Simulation summary

Ag2BaGeSSe3 (P1) / SevenNet-l3i5+D3(BJ) (machine-learned potential) / cell volume 201.5 Å³ / number of formula units Z 1 / volume per atom 25.18 Å³
ZrWV4 (F-43m) / DFT-HSE06 / volume of the unit cell (Z = 4) 359.0 Å³
Heusler InAg2Li / PET-OMat-S (machine-learned potential) / unit cell volume (16 atoms) 294.3 Å³
Sn3Mn2Ge (I41/amd) / DFT-PBE / volume of the unit cell (24 atoms) 505.7 Å³
C10H13ClO2 (P21) / r²SCAN+rVV10 / conventional cell volume (52 atoms) 465.9 Å³
GaRh2LaSb (P4/nmm) / DFT-r2SCAN / volume of the unit cell (Z = 2) 202.3 Å³
VNi6Bi (P4/mmm) / DFT-r2SCAN / conventional cell volume 98.10 Å³ / number of formula units Z 1 / volume per atom 12.26 Å³
PdSe (P42/m) / DFT-PBEsol / volume of the conventional unit cell 311.8 Å³ / number of formula units Z 8 / volume per atom 19.49 Å³
W5Ru (Cmmm) / DFT-PBEsol / unit cell volume (Z = 2) 184.7 Å³
Pb3Si3N8 (P-6) / DFT-PBEsol / volume of the conventional unit cell 192.1 Å³ / number of formula units Z 1 / volume per atom 13.72 Å³
NbTaAs2 (Pm) / DFT-PBEsol / unit cell volume 235.4 Å³ / number of formula units Z 3
Cu7Rh (P4/mmm) / DFT (LDA) / cell volume V (8 atoms) 90.49 Å³
InGaS3 (R3c) / r²SCAN+D3(BJ) / conventional cell volume (hexagonal axes, 30 atoms) 596.9 Å³
MoZrN2 (R-3m) / DFT-PBEsol / unit cell volume (hexagonal axes, Z = 3) 129.3 Å³
ZrAl2SrO6 (I-42m) / SCAN / unit cell volume 202.0 Å³ / number of formula units Z 2
Ti4AlC2S (P-6m2) / DFT-r2SCAN / cell volume 105.5 Å³ / number of atoms in the cell 8